Calculated properties

Crystal & System & Method & Surface ionization potential (semilocal DFT) [eV] & Surface χ (semilocal DFT) [eV] \\
\hline
β-vanadyl phosphate & (100) slab & r²SCAN+rVV10 & 8.26 & 6.23 \\